First-principles data

eta-Ti3N2 (space group R-3m), at 10 GPa by GFN1-xTB (tight binding) -> lowest q = 0 optical phonon frequency ν_opt (minus sign if imaginary) 155.7 cm⁻¹
Ti₂V₃Cu (space group R3̄m) by MACE-MPA-0 (machine-learned potential) -> lowest q = 0 optical phonon frequency ν_opt (minus sign if imaginary) 99.63 cm⁻¹